First-principles data

Compound  Symmetry  Functional  Net moment [μB/atom]
Co₃Te₈  R3̄, No. 148  DFT (r2SCAN)  0.1